[r²SCAN, with a whole hole] Cr3S4-type tricobalt tetraselenide, element: Se, hole: whole (remark: may be 1 to 2 eV off in a magnet with no gap): energy of the first inflection in the selenium K-edge XANES in the full core-hole (FCH) approximation = 12676.6 eV, photon energy of the first Se K-edge NEXAFS peak (FCH) = 12677.8 eV, position of the selenium K-edge absorption maximum in the full core-hole (FCH) approximation = 12687.7 eV